Computed values

[r2SCAN] rhombohedral Ba2PdPt3 (space group R-3m, #166): volume = 21 Å3/atom
[r2SCAN+rVV10] monoclinic C2La2N4O (space group C2/c, #15): maximum acousto-optical figure of merit n⁶p²/(ρv³) for longitudinal sound waves = 4.26 10⁻¹⁵ s³/kg, highest value of the Brillouin figure n⁷p²/(ρv) = 259.5 10⁻⁹ m² s/kg, pressure derivative of the average refractive index (dn/dP) = 4.56 10⁻³ per GPa, highest photoelastic stress coefficient = 13.8 per TPa
[r2SCAN+rVV10] NiSb2(010) with a VTc(110) overlayer: work of interfacial separation = 2.57 J/m2, shortest interatomic distance across the interface = 2.59 Å, ΔΦ (VTc relative to NiSb2) = 0.0394 eV
[r2SCAN+D4] monoclinic HfSe3 (space group P21/m, #11): volume = 24 Å3/atom
[derived from r2SCAN and from the RPA on formation and cohesion (on r2SCAN's orbitals)] tetragonal AgGaHg2S4 (space group I-4, #82): abs(ΔEf(RPA) − ΔEf(DFT)) = 0.00 eV per atom
[HSE06] trigonal Ba3Fe2NbO9 (space group P-3m1, #164): largest absolute integrated magnetization in any Fe atomic sphere = 3.87 μ_B
[PBEsol] cubic FeGaPb (space group F-43m, #216) (remark: not the ground state): elastic stiffness coefficient c12 = 49.44 GPa, elastic stiffness coefficient c44 = 23.72 GPa, largest local spin magnetic moment μ_spin = 1.871 μ_B, Voigt-Reuss-Hill Poisson ratio ν_VRH = 0.331, polycrystalline longitudinal elastic wave velocity vl = 3.349 km/s, transverse wave speed cT in a polycrystalline solid = 1.682 km/s
[r2SCAN] orthorhombic OPtSc4Sn (space group Cmcm, #63): Fermi-level DOS including spin-orbit effects = 0.46 per eV per atom
[r2SCAN] tetragonal Hf2RuV (space group P4/mmm, #123), with the lattice vectors of Hf2TaRu: ΘD (elastic) = 308.1 K
[r2SCAN+U+rVV10] rhombohedral Br8Mn3Na2 (space group R-3m, #166): Mn–Br nearest-neighbor distance = 2.69 Å, Na–Br nearest-neighbor distance = 2.95 Å
[r2SCAN+rVV10 with HSE06 band edges] rhombohedral CdInSbTe (space group R3m, #160), Cd on the In site, growth conditions most conducive to defect formation: defect formation energy of the 0 charge state for EF at the valence band edge = 0.71 eV, defect formation energy of the -1 charge state for EF at the valence band edge = 0.75 eV
[r2SCAN] tetragonal NiTi (space group I4/mmm, #139): fractional change in magnetic moment per fractional change in volume = 6.54, hydrostatic bulk modulus = 156 GPa; vs experiment: NiTi (phase not stated): bulk modulus = 140 GPa